At the PBEsol level, the Ti_{Mn} defect in Mn₂SrBaO₅ (P4/mmm) (1 in 8) (remark: not the ground state) shows a substitutional energy of -4.11 eV.